Simulation summary

formula  symmetry  system  functional  remark  result
fcc rhenium  -  -  LDA  -  DOS near EF (about ±0.2 eV) 0.841 states/eV per atom; ⟨vF⟩ 7.562 10⁵ m/s
Re₂AgGa  P4/mmm  -  r2SCAN+rVV10  -  DOS near EF (about ±0.2 eV) 0.847 states/eV per atom; ⟨vF⟩ 4.560 10⁵ m/s
PdB  Pnma  -  WC  -  DOS near EF (about ±0.2 eV) 0.379 states/eV per atom
Ti3Ni2  P-3m1  -  r2SCAN  -  DOS near EF (about ±0.2 eV) 0.795 states/eV per atom; degree of spin polarisation around EF 48.20 %; maximum site-projected spin moment 0.799 Bohr magnetons
WMoC  R3m  -  optB88-vdW  -  DOS near EF (about ±0.2 eV) 0.499 states/eV per atom; ⟨vF⟩ 5.742 10⁵ m/s
B2 MgLa  -  -  LDA  -  DOS near EF (about ±0.2 eV) 0.944 states/eV per atom; ⟨vF⟩ 3.988 10⁵ m/s; intraband plasma frequency ωp (isotropic average) 4.067 eV; directionally averaged resistivity–mean free path product 13.44 10⁻¹⁶ Ω m²
δ-Pd₂Al₃  -  -  PBEsol  -  DOS near EF (about ±0.2 eV) 0.233 states/eV per atom; intraband plasma frequency ωp (isotropic average) 5.851 eV; intraband plasma energy for polarisation parallel to the basal plane 6.233 eV; ħω_p,c 5.001 eV; directionally averaged resistivity–mean free path product 14.05 10⁻¹⁶ Ω m²; (ρλ)_ab 12.51 10⁻¹⁶ Ω m²
BP (boron phosphide)  Fm-3m  -  GFN1-xTB (tight binding)  -  DOS near EF (about ±0.2 eV) 0.390 states/eV per atom; ⟨vF⟩ 10.84 10⁵ m/s; relative energy vs. the sphalerite-type polymorph 954.5 meV per atom
InB₃P₄  P-4m2  -  PBEsol  -  DOS near EF (about ±0.2 eV) 0.096 states/eV per atom; G_VRH 82.23 GPa; Young's modulus (Voigt–Reuss–Hill average) 203.7 GPa; elastic tensor component C11 233.9 GPa; elastic tensor component C12 66.93 GPa; elastic tensor component C13 78.40 GPa
TiWRuIr  P4mm  on the lattice of TiWRuCu  r2SCAN  -  DOS near EF (about ±0.2 eV) 1.004 states/eV per atom; ⟨vF⟩ 2.917 10⁵ m/s; intraband plasma frequency ωp (isotropic average) 4.393 eV; intraband plasma energy for polarisation parallel to the basal plane 5.118 eV; ħω_p,c 2.347 eV; directionally averaged resistivity–mean free path product 9.729 10⁻¹⁶ Ω m²
HfSnS₃Se  Cm  nanosheet, number of layers: 1  rev-vdW-DF2  -  DOS near EF (about ±0.2 eV) 0.125 states/eV per atom
YGa₂  P6/mmm  -2.25% isotropic strain within the (11-20) plane  PBEsol  doubtful: the average over energy may be far from the value at the Fermi level itself, and can even change the other way  DOS near EF (about ±0.2 eV) 0.436 states/eV per atom
ScNi₂  Fd-3m  -  PBEsol  -  DOS near EF (about ±0.2 eV) 0.714 states/eV per atom; G_VRH 68.81 GPa; Young's modulus (Voigt–Reuss–Hill average) 180.2 GPa; elastic tensor component C11 224.0 GPa; elastic tensor component C12 124.3 GPa; elastic tensor component C44 85.37 GPa
YCo₂Si₂  I4/mmm  -  LAK  -  DOS near EF (about ±0.2 eV) 0.362 states/eV per atom
CrB-type niobium monoboride  -  under +3.38% shear between [010] and [001]  r2SCAN  -  DOS near EF (about ±0.2 eV) 0.228 states/eV per atom; ⟨vF⟩ 6.055 10⁵ m/s; intraband plasma frequency ωp (isotropic average) 4.883 eV; directionally averaged resistivity–mean free path product 14.37 10⁻¹⁶ Ω m²; strain energy per atom 8.002 meV per atom; shearing stress 6.679 GPa
ZrTaGe2  P4/mmm  -  PW91  -  DOS near EF (about ±0.2 eV) 0.537 states/eV per atom; ⟨vF⟩ 4.448 10⁵ m/s